Q: What does r2SCAN meta-GGA give for Na3RhSi (space group P4/nmm)?
A: The average C_abs/V of a small sphere in water (λ = 700–1350 nm) is 9.0 μm² per μm³ and the average C_abs/V of a small sphere in water (λ = 400–700 nm) is 48.8 μm² per μm³.

Task: estimate the r²SCAN+rVV10 result for PdAsSe (space group P213).
Answer: average C_abs/V of a small sphere in water (λ = 700–1350 nm) 7.2 μm² per μm³ and average C_abs/V of a small sphere in water (λ = 400–700 nm) 12.6 μm² per μm³